Computed values

| crystal | space group | theory | result |
|---|---|---|---|
| tetragonal Au1 Ba1 P2 Rh1 | No. 119 | GGA-PBEsol | cell volume V (Z = 2) 204.7 Å³; volume per atom 20.47 Å³ |
| MgAgZn2 | P4mm | r2SCAN meta-GGA | cell volume V 64.64 Å³; number of atoms in the cell 4 |
| tetragonal As2 Cu2 Mg1 Mn1 | No. 99 | r2SCAN meta-GGA | cell volume V 95.46 Å³; number of formula units Z 1; volume per atom 15.91 Å³ |
| Sr2AuScO6 | Fm-3m | r2SCAN meta-GGA | cell volume V 517.6 Å³; number of atoms in the cell 40 |
| orthorhombic Au1 Ba1 Pu1 S3 | No. 63 | r2SCAN meta-GGA | cell volume V (Z = 4) 599.3 Å³ |
| hexagonal Co1 Ge2 Mn2 | No. 187 | r2SCAN meta-GGA | cell volume V 73.10 Å³; number of atoms in the cell 5 |
| monoclinic Na1 S1 Sc1 Te1 | No. 9 | r2SCAN meta-GGA | cell volume V (16 atoms) 412.8 Å³ |
| Na3InI6 | R-3 | r2SCAN+D3(BJ)-ATM | cell volume V (hexagonal axes, 30 atoms) 1107 Å³ |